First-principles data

Crystal, Space group, Method, Bulk elastic modulus [GPa]
AlBaFSi, "P4/nmm, tetragonal", GGA-PBEsol, 54
Hf₅MnZn₄ intermetallic, "P4/mmm, tetragonal", r²SCAN, 133